r2SCAN gives the (1 1 0) cubic Na4Eu(CN2)3 surface (Im-3m) a surface energy of 0.56 J/m2.

r2SCAN predicts that monoclinic Li4IrTcO6 (C2) has an E_f of -1.78 eV atom⁻¹.

r2SCAN shifted to the HSE06 gap gives K2CmF6 (Immm) a calculated energy difference ΔE (absorption onset minus band gap) of 0.45 eV, a lowest photon energy with direct absorption coefficient α_dir ≥ 10 μm⁻¹ of 3.98 eV, a direct optical absorption coefficient α at λ = 589 nm of 0.00 per μm and an ideal solar cell efficiency η (thickness L = 0.5 μm, direct absorption) of 6.4 %.

r2SCAN+rVV10 predicts that an orthorhombic Cu2CdSiSe4(110)/rhombohedral ScCl3(0001) junction has a work of interfacial separation of 0.17 J/m2, a minimum distance across the interface d_min of 3.42 Å and a dipole-induced potential shift at the interface of 0.17 eV.